| Compound | Space group | Theory | K_0 [GPa] |
|---|---|---|---|
| Na2ZnU2(C2O4)6·4H2O | P-1, #2 | r²SCAN+U | 43 |